[r2SCAN] La6Ni6P17 [I-43m, cubic]: Cv(50 K) = 139 J/(mol K), Cv(100 K) = 339 J/(mol K), Cv(200 K) = 554 J/(mol K), Cv(298 K) = 635 J/(mol K), Cv(600 K) = 699 J/(mol K), Cv(1000 K) = 713 J/(mol K)
[r2SCAN] Ca2Ir2Al [C2/c]: E_hull = 0.0 meV per atom, atomization energy per atom = 5.08 eV/atom, electronic density of states at the Fermi level N(EF) = 0.48 per eV per atom, Sommerfeld constant without mass enhancement = 5.65 mJ/(mol K²), volumetric mass density = 7.83 g/cc, formation energy with SOC = -0.657 eV/atom
[r2SCAN] Ir3Mo2Rh3 [Pm, monoclinic]: E_hull = 1 meV per atom, atomization energy per atom = 6.44 eV/atom, electronic density of states at the Fermi level N(EF) = 0.68 per eV per atom, Sommerfeld constant without mass enhancement = 12.80 mJ/(mol K²), volumetric mass density = 15.76 g/cc, formation energy with SOC = -0.320 eV/atom
[r2SCAN, harmonic, at constant volume] ZrO2 [Pca21]: lattice specific heat at 298 K in the harmonic approximation (r2SCAN) = 56.4 J/(mol K); vs measured: ZrO2 (phase not stated): heat capacity 56.21 J/(mol K) (298 K)
[r2SCAN+rVV10] KInBr3 [P-3]: Cv(50 K) = 71.5 J/(mol K), Cv(100 K) = 103.0 J/(mol K), Cv(200 K) = 118.5 J/(mol K), Cv(298 K) = 121.5 J/(mol K), Cv(600 K) = 124.0 J/(mol K), Cv(1000 K) = 124.5 J/(mol K)
[r2SCAN] F6GaRh [R-3, rhombohedral]: vibrational entropy at 50 K = 8.0 J/(mol K), vibrational entropy at 100 K = 36.8 J/(mol K), vibrational entropy at 200 K = 104.0 J/(mol K), vibrational entropy at 298 K = 162.4 J/(mol K), vibrational entropy at 600 K = 285.6 J/(mol K), vibrational entropy at 1000 K = 383.2 J/(mol K)
[PBEsol+DMFT] Au2CoLa5(010) surface [Pbam, orthorhombic], 6.2 Å slab: electronic specific heat coefficient = 20.688 mJ/(mol K²)
[r2SCAN+rVV10] La6S8Y [Fm-3m, cubic]: E_hull = 34 meV per atom, atomization energy per atom = 6.08 eV/atom, electronic density of states at the Fermi level N(EF) = 0.40 per eV per atom, Sommerfeld constant without mass enhancement = 14.2 mJ/(mol K²), volumetric mass density = 4.93 g/cc
[r2SCAN+rVV10] K2Pa2PuSe6 [C2/m, monoclinic]: E_hull = 41 meV per atom, atomization energy per atom = 4.91 eV/atom, electronic density of states at the Fermi level N(EF) = 0.36 per eV per atom, Sommerfeld constant without mass enhancement = 9.5 mJ/(mol K²), volumetric mass density = 5.85 g/cc, formation energy with SOC = -1.663 eV/atom
[r2SCAN] L10 FePd: V(300 K) = 13.89 Å^3/atom, density at room temperature = 9.70 g/cc, static-lattice bulk modulus = 177 GPa, modulus of hydrostatic compression at a temperature of 0 K = 173 GPa, modulus of hydrostatic compression at a temperature of 300 K = 167 GPa, Cp at room temperature = 49.8 J/(mol K)
[PBEsol+DMFT at 600 K with a fixed double counting] KSe3V3 [P21/m, monoclinic]: share of the density of states projected onto magnetic ions at the poorer gap edge in dynamical mean-field theory (0 if there is no gap or a wide band sets it) = 0.00 %, electronic heat capacity coefficient by DMFT = 39.2 mJ/(mol K²)
[r2SCAN+U] LuFe2O4 [C2/m]: E_hull = 52 meV per atom, electronic density of states at the Fermi level N(EF) = 0.15 per eV per atom, Sommerfeld constant without mass enhancement = 2.38 mJ/(mol K²), volumetric mass density = 6.76 g/cc